Task: estimate the r²SCAN result for YMo2Al4 (space group I4/mmm, no. 139).
Answer: cell volume V 240.8 Å³ and number of formula units Z 2

Q: What does r²SCAN give for tetragonal LaC2 (space group I4/mmm, no. 139)?
A: The cell volume V is 102.8 Å³ and the number of formula units Z is 2.

Task: estimate the r²SCAN result for PtAgNiAl (space group Pmmm, no. 47).
Answer: cell volume V 55.92 Å³ and number of formula units Z 1

Task: estimate the GGA-PBEsol result for CrB4 (space group Pnnm, no. 58).
Answer: cell volume V (10 atoms) 72.15 Å³

Q: What does GGA-PBEsol give for Sr2MnO3 (space group Immm)?
A: The cell volume V (12 atoms) is 170.6 Å³.

Q: What does RPBE give for Be5Sc (space group P6/mmm, no. 191)?
A: The cell volume V (Z = 1) is 64.02 Å³ and the volume per atom is 10.67 Å³.

Q: What does PET-OMat-S (machine-learned potential) give for CuPt-ordered InGaSb2 (space group R3m)?
A: The cell volume V (hexagonal axes) is 399.8 Å³ and the number of formula units Z is 3.

Q: What does HSE06 give for Ag2W2O7 (space group Cmc21, no. 36)?
A: The cell volume V (44 atoms) is 595.3 Å³.